Crystal; Space group; Theory; Remark; Result
Ga3AlN4; Pm; GFN1-xTB (tight binding); -; "unit cell volume 102.4 Å³; number of atoms in the cell 8"
bismuth aluminum tungsten oxide (BiAlWO6); P3, #143; r²SCAN+D4; -; "unit cell volume 111.2 Å³; number of atoms in the cell 9"
Y4Zn2SnSiN8; Cm; PET-OMat-S+D3(BJ) (machine-learned potential); -; "unit cell volume 502.8 Å³; number of atoms in the cell 32"
Ca-Hf-Ir compound CaHf2Ir2; Fmmm, #69; r²SCAN; -; "unit cell volume 438.7 Å³; number of atoms in the cell 20; volume per atom 21.94 Å³"
lanthanum niobium oxide (La2NbO5); I4/m, #87; r²SCAN; -; "unit cell volume 499.5 Å³; number of atoms in the cell 32; volume per atom 15.61 Å³"
tantalum niobium phosphide (TaNb2P3); Immm, #71; optB88-vdW; -; "unit cell volume (12 atoms) 198.3 Å³; volume per atom 16.52 Å³"
Fe-Ru-Ga compound Fe2RuGa3; P4/mmm, #123; r²SCAN; doubtful: it relaxed to a cell whose proportions differ from the given one's by over 8%; unit cell volume (Z = 1) 78.23 Å³
Hf4CrC2N3; I4mm, #107; r²SCAN; not the ground state; unit cell volume (20 atoms) 229.0 Å³